Simulation summary

Calculations on Y2Ni9Ga (Cmmm) with r²SCAN yield a site moments (Y) of -0.04 μB. With r²SCAN, we obtain for CoRhPd (No. 63) a site moments (Co) of 2.23 μB, a site moments (Rh) of 1.06 μB and a site moments (Pd) of 0.33 μB. Calculations on La6AuSn2 (P-62m) with r²SCAN yield a site moments (Au) of -0.05 μB and a site moments (Sn) of -0.07 μB. Calculations on CeOBr (No. 129) with r²SCAN+rVV10 yield a site moments (Ce) of 0.94 μB.